Calculated properties

formula  space group  case  functional  remark  result
Sr2VN3  C2/c  (010) surface  r2SCAN  -  surface ionization energy 2.29 eV
LiSO3Br  C2/m  -  r2SCAN+rVV10  -  electrons per atom (filled shells, S 3p) 1.5; band centre from the valence band top (filled shells, S 3p) -6.53 eV; electrons per atom (filled shells, Br 4p) 5.1; band centre from the valence band top (filled shells, Br 4p) -1.05 eV; electrons per atom (filled shells, O 2p) 4.9; band centre from the valence band top (filled shells, O 2p) -3.38 eV
triclinic Tl2RuBr2F4  P-1  -  r2SCAN  -  distance to the next valence band of its spin 0.13 eV
two-layer CrAsS4 slab  -  -  r2SCAN+rVV10  this method failed a lab check: work of separation  work of separation 0.265 J/m²